NiAs-type AlAs / the RPA on formation and cohesion (on PBEsol's orbitals) (remark: from grey As) / ACFDT-RPA formation energy -0.34 eV atom⁻¹; vs lab value: AlAs (F-43m): formation enthalpy -0.603 eV/atom (298 K)
η2-CuAl / the RPA on formation and cohesion (on PBEsol's orbitals) / ACFDT-RPA formation energy -0.23 eV atom⁻¹ / cohesive energy E_coh from ACFDT-RPA 3.44 eV atom⁻¹; vs lab value: formation enthalpy -9.8 kcal/mol (298 K)